Computed values

MnRh2O4 [Fd-3m] | r2SCAN+rVV10 | shear modulus G: 49 GPa | modulus of elasticity in tension: 136 GPa